Simulation summary

| Compound | Space group | Case | Theory | Maximum first-shell bond length around rubidium [angstrom] | Relative change in volume ΔV/V0 [%] |
|---|---|---|---|---|---|
| Rb3K3Hg3Te2Se | Imm2 | at 1 GPa | DFT-r2SCAN | 4.413 | -5.094 |